PdRa2TeO6 (space group Fm-3m) by HSE06 → magnetic moment 0.00 μB per formula unit
Fe4ScGd (space group F-43m) by PBEsol (remark: another spin order may be lower) → magnetic moment 12.52 μB per formula unit
Zn2MgO3 (space group P2_1) by r²SCAN → magnetic moment 0.00 μB per formula unit
CuFe2Ba3O8 (space group Pmmm) by r²SCAN (remark: another spin order may be lower) → magnetic moment 8.22 μB per formula unit
PtCa3O4 (space group C2/m) by r2SCAN+rVV10 → magnetic moment 0.00 μB per formula unit
BaNiO3-type barium titanium sulfide by r2SCAN+rVV10 → magnetic moment 0.00 μB per formula unit
BaTeO3 (barium tellurite) (space group C2/c) by r²SCAN → magnetic moment 0.00 μB per formula unit
MnP-type ZrTe (space group Pnma) by r²SCAN → magnetic moment 0.00 μB per formula unit
TlWO2F3 (space group P21) by r²SCAN → magnetic moment 0.00 μB per formula unit
Pd5SrH6 (space group P3m1) by r²SCAN → magnetic moment 0.00 μB per formula unit
PdNa2C2 (space group P-3m1) by r²SCAN → magnetic moment 0.00 μB per formula unit
Zn2Mn3Cr3C2 (space group P4mm) by revPBE (remark: another spin order may be lower) → magnetic moment 11.90 μB per formula unit
NbMgNa3O5 (space group C2/c) by r²SCAN → magnetic moment 0.00 μB per formula unit
Fe3Y (space group R-3m) by LAK → magnetic moment 6.67 μB per formula unit
B2 CoTi (space group Pm-3m) by PBE → magnetic moment 0.87 μB per formula unit
GeSbS2I (space group P21/m) by r2SCAN+rVV10 → magnetic moment 0.00 μB per formula unit
As16S17 (space group P1) by r²SCAN → magnetic moment 0.00 μB per formula unit
ZrVSe4 (space group Pc) by PBE (remark: another spin order may be lower) → magnetic moment 1.02 μB per formula unit
CaNiSe2O6 (space group P-1) by r2SCAN+U (remark: the magnetic order is undecided) → magnetic moment 0.00 μB per formula unit
Mg3Te2Se (space group Cc) by HSE06 → magnetic moment 0.00 μB per formula unit
In2Ni2O5 (space group C2/c) by r2SCAN+U → magnetic moment 0.00 μB per formula unit
Heusler Rh2MnSn (space group Fm-3m) by SCAN → magnetic moment 5.03 μB per formula unit
TiCo3Si2 (space group P6/mmm) by r²SCAN → magnetic moment 0.55 μB per formula unit
VTi2Mn2LiO8 (space group P4_32_12) by r2SCAN+U (remark: the magnetic order is undecided) → magnetic moment 3.00 μB per formula unit